Calculated properties

With DFT-r2SCAN, we obtain for TaTiGe (space group P-62m, no. 189) a nearest-neighbour bond length d(Ti–Ge) of 2.50 Å and a nearest-neighbour bond length d(Ta–Ge) of 2.74 Å.
With r2SCAN with HSE06 band edges, we obtain for As(Al) in Al2AsP (space group P-4m2, no. 115) (under the most favorable growth conditions for the defect) a ΔH_f (E_F = E_VBM + E_g/2) of 1.40 eV.